Simulation summary

- rhombohedral elemental phosphorus: LDA unit cell volume (hexagonal axes) 89.36 Å³, number of atoms in the cell 6
- In1 Rh3 (I4/mmm): r²SCAN cell volume 120.5 Å³, number of formula units Z 2
- Cl6 Te4 W1 (C2/c): r2SCAN+rVV10 volume of the unit cell (88 atoms) 2621 Å³
- AgBi3S6 (P-1): r²SCAN unit cell volume 247.9 Å³, number of atoms in the cell 10, volume per atom 24.79 Å³
- Pd2 Se3 (Pmmn): r2SCAN+rVV10 volume of the unit cell (10 atoms) 237.2 Å³, volume per atom 23.72 Å³
- As2 K1 (C2/m): r²SCAN volume of the unit cell (12 atoms) 350.2 Å³, volume per atom 29.18 Å³
- chalcopyrite copper indium ditelluride: LDA conventional cell volume 459.4 Å³, number of atoms in the cell 16, volume per atom 28.71 Å³
- yttrium orthoscandate (R-3): LDA cell volume V (hexagonal axes) 375.0 Å³, number of formula units Z 6
- Mo1 N3 Sb12 Te1 Zr19 (P312): r²SCAN unit-cell volume (Z = 1) 738.4 Å³
- Ca1 La1 P1 S1 (R3m): r²SCAN volume of the unit cell (hexagonal axes, Z = 3) 311.7 Å³, volume per atom 25.98 Å³
- Be2 F8 K2 Sn1 (R-3m): r²SCAN volume of the conventional unit cell (hexagonal axes, 39 atoms) 510.5 Å³
- Hf3SnO8 (I-42m): MACE-MPA-0+D3(BJ) (machine-learned potential) unit cell volume (Z = 2) 269.6 Å³, volume per atom 11.23 Å³
- Ga3 La1 Pt1 (I4mm): HSE06 unit cell volume (Z = 2) 201.3 Å³
- PbSnS2 (Pmc21): rev-vdW-DF2 unit cell volume 203.3 Å³, number of formula units Z 2
- Bi1 O4 Se2 Y3 (Amm2): PBEsol volume of the unit cell 347.4 Å³, number of formula units Z 2
- Ga1 Sc1 (Pm-3m): PBE unit cell volume (2 atoms) 37.89 Å³